Computed values

rhodium hexafluoride in Pnma, #62 by r²SCAN+rVV10 → avg. Bader charge (Rh) 2.48 e, avg. Bader charge (F) -0.41 e
MoTe2O7 in P21/c by HSE06 → computed minimum vertical gap between the valence and conduction bands 4.10 eV, computed electronic band gap E$_{g}$ with SOC included 4.02 eV, computed E$_{g}$^dir (with SOC) 4.08 eV
calcium peroxide in C2/c, #15 by DD-r²SCANH → DD-r²SCANH direct–fundamental gap difference E$_{g}$,dir − E$_{g}$ 0.02 eV
BaCaMnTe$_{3}$ in Cmcm, #63 by r²SCAN+rVV10 → V$_{zz}$ at the Ba nucleus -3.58 ×10²¹ V/m², EFG asymmetry parameter η at the Ba site 0.12, magnitude of the Ba quadrupole coupling constant 20.5 MHz, highest ν$_{NQR}$(Ba) 10.3 MHz, V$_{zz}$ at the Ca nucleus 0.163 ×10²¹ V/m², EFG asymmetry parameter η at the Ca site 0.50
Li2Ba2ZrS5 in C2/m, -1% biaxial strain in the (001) plane by r2SCAN → minimum optical phonon frequency ω$_{min}$ at the Γ point (imaginary modes negative) 50.18 1/cm, relative permittivity ε$_{r}$ (electronic contribution, averaged over directions) 5.377, polarization-averaged long-wavelength refractive index 2.319
cubic zinc telluride by r²SCAN shifted to the HSE06 gap + SOC → α$_{direct}$ at λ = 589 nm 0.67 per μm, ideal solar cell efficiency η (thickness L = 0.5 μm, direct absorption) 18.7 %
AuCs$_{5}$I$_{4}$ in I4/mmm, #139 by HSE06 → computed E$_{g}$ 3.39 eV
Ag$_{2}$MgSr$_{5}$ in I4/mcm, #140 by r2SCAN → strontium 4d density of states at the Fermi energy per eV per strontium atom 0.76, silver 4d density of states at the Fermi energy per eV per silver atom 0.022
CaS$_{8}$SrY$_{4}$ in R3m, #160 by r²SCAN+rVV10 → rms atomic displacement of strontium per Cartesian direction at 0 K 0.046 Å, rms atomic displacement of calcium per Cartesian direction at 0 K 0.054 Å, rms atomic displacement of yttrium per Cartesian direction at 0 K 0.042 Å, rms atomic displacement of sulfur per Cartesian direction at 0 K 0.055 Å
FrPb2Cl5 in I4/mcm by r²SCAN+rVV10 → energy separation between the two highest valence bands 0.00 eV
AgCdCuS$_{4}$Si (001) in I-4, #82, terminated by Ag (out of AgCu), with 2 S beneath, from the bulk band edges by HSE06 → E$_{vac}$ − E$_{CBM}$ 3.36 eV
Hf$_{2}$S$_{6}$Te in C2/m, #12, positive charge carriers (holes) by HSE06 + SOC → Seebeck coefficient S at T = 900 K and doping concentration 1e+18 cm⁻³ 722 μV/K, Seebeck coefficient S at T = 900 K and doping concentration 1e+19 cm⁻³ 524 μV/K, Seebeck coefficient S at T = 900 K and doping concentration 1e+20 cm⁻³ 326 μV/K, Seebeck coefficient S at T = 900 K and doping concentration 1e+21 cm⁻³ 129 μV/K
K2CeAlSi4O12 in C2/c by r²SCAN+U → energy above the ground-state hull 0.0 meV atom⁻¹, density ρ 2.96 g/cm3
C$_{20}$H$_{16}$F$_{8}$I$_{4}$O$_{4}$ in P-1, #2 by r²SCAN+rVV10 shifted to the HSE06 gap → long-wavelength refractive index 1.73, electronic dielectric constant 2.99, real refractive index (589 nm) 1.77, zero-frequency electronic birefringence Δn(0) 0.301, 589 nm birefringence 0.338, Abbe number V$_{d}$ 27
Ba5B4O10F2 in C2/c, at 300 K by r2SCAN → 3rd-order/2nd-order force ratio in percent for thermal displacements with classical statistics 15
RbTbSe$_{2}$(10-14) [R-3m] deposited on BeO$_{2}$H$_{2}$(101) [P2$_{1}$2$_{1}$2$_{1}$] by r²SCAN+rVV10 with HSE06 band edges (remark: 4f levels left out) → VBO (film relative to the substrate) 4.06 eV, CBO (film relative to the substrate) -1.01 eV
FeNb$_{4}$Ni in P4/mcc, #124 by r2SCAN → mean-field critical temperature 556 K, asymptotic Curie temperature 556 K
BaO$_{18}$V$_{13}$ in P1, #1 by r²SCAN+U → V$_{zz}$ at the Ba nucleus 2.16 ×10²¹ V/m², EFG asymmetry parameter η at the Ba site 0.42, magnitude of the Ba quadrupole coupling constant 12.3 MHz, highest ν$_{NQR}$(Ba) 6.36 MHz
C$_{10}$H$_{26}$O$_{6}$P$_{2}$Sn in P-1, #2, positive charge carriers (holes) by r²SCAN + SOC → Seebeck coefficient S at room temperature and doping concentration 1e+18 cm⁻³ 655 μV/K, Seebeck coefficient S at room temperature and doping concentration 1e+19 cm⁻³ 456 μV/K, Seebeck coefficient S at room temperature and doping concentration 1e+20 cm⁻³ 259 μV/K, Seebeck coefficient S at room temperature and doping concentration 1e+21 cm⁻³ 77 μV/K
CdGePBi in I212121 by HSE06 → cell volume per atom 27.9 A^3/atom
PbSr$_{2}$ in Pnma, #62 by r2SCAN → hole effective mass along [100] 0.11 m₀, hole eff. mass (b direction) 1.6 m₀, hole eff. mass (c direction) 1.8 m₀
lithium cuprate in Immm, #71, T = 300 K by r2SCAN → κ$_{L}$ 26 W/m-K, lattice contribution to thermal conductivity in the isotopically pure limit 27 W/m-K, lattice thermal conductivity at a grain size of 100 nm 16 W/m-K, lattice contribution to the thermal diffusivity 8.3 mm²/s, isochoric heat capacity Cv 3.15 MJ/(m³ K), anharmonic phonon linewidth as a percentage of phonon frequency (weighted by heat capacity) 1.4
Hf4VZn3 in P4/mmm by r2SCAN (remark: metallic, and in good metals electrons carry most of the heat) → ratio of bulk to shear moduli (K/G) 2.16, P-wave velocity V$_{P}$ 4.26 km s⁻¹, shear-wave speed c$_{s}$ 2.28 km s⁻¹, average speed of sound 2.54 km s⁻¹, T$_{D}$ 289 K, κ$_{ph}$,min 0.72 W/m-K
niobium disulphide in P6$_{3}$/mmc, #194 by r²SCAN+D3(BJ) → minimum optical phonon frequency ω$_{min}$ at the Γ point (imaginary modes negative) 25.32 1/cm